Calculated properties

monoclinic Ba3B4O8Cl2 [No. 13]; DFT-HSE06; calculated electronic band gap: 5.89 eV
tetragonal La2Bi [No. 139]; DFT-HSE06; calculated electronic band gap: 0.00 eV
NiCo2ReO6 [R3]; r²SCAN+U; calculated electronic band gap: 0.00 eV
rhombohedral ordered Sc0.5Al0.5N [No. 166], +0.8% biaxial strain in the (0001) plane; DFT-HSE06; calculated electronic band gap: 1.92 eV